Compound  Space group  Case  Functional  Result
WFe3  Fm-3m  -  r2SCAN meta-GGA  normalized volume derivative of the magnetic moment, (V/M)(dM/dV) 1.15; bulk modulus under hydrostatic loading 218 GPa
TiMnRuGe  I-4m2  -  r2SCAN meta-GGA  unscreened plasma frequency 1.26 eV; rms Fermi velocity ⟨v_F²⟩^(1/2) 1.92 ×10⁵ m/s; ρ_0λ product 65.1 ×10⁻¹⁶ Ω m²; smallest principal plasma frequency 1.22 eV; plasma frequency along the direction where it is highest 1.29 eV; ρλ along the most favorable axis 64.7 ×10⁻¹⁶ Ω m²
C3H6N4O5  P2_1/c  -  r2SCAN+rVV10  nitrogen 2p occupation number per atom 2.5; barycentre of the filled part of the N 2p band referenced to the valence band edge E_v -5.32 eV
CoPt3Cu2  Pmm2  (110) surface plane, 4.3 Å film  r2SCAN meta-GGA  specific surface energy 1.7 J/m^2
Mg2VNi9  P4/mmm  -  r2SCAN meta-GGA  average QTAIM charge of Mg 1.59 e; average QTAIM charge of V 1.16 e; average QTAIM charge of Ni -0.48 e
Y3Sc2GaN6  P4/mmm  on the lattice of Y3Sc2InN6  HSE12  computed direct gap E_g,dir 1.578 eV
β-K2SO4-type cesium tetrachlorozincate  -  (001) surface plane, Cs termination above 2 Cl, from the bulk band edges  r2SCAN+rVV10  surface electron affinity 1.2 eV
CaRh2Zn2  P4/mbm  -  r2SCAN meta-GGA  zz component of the Ca electric-field-gradient tensor in its principal axis system 5.41 ×10²¹ V/m²; asymmetry parameter η of the Ca EFG tensor 0.00; absolute value of eQV_zz/h at the calcium nucleus 5.33 MHz; highest Ca NQR frequency 1.14 MHz; zz component of the Rh electric-field-gradient tensor in its principal axis system -6.59 ×10²¹ V/m²; asymmetry parameter η of the Rh EFG tensor 0.55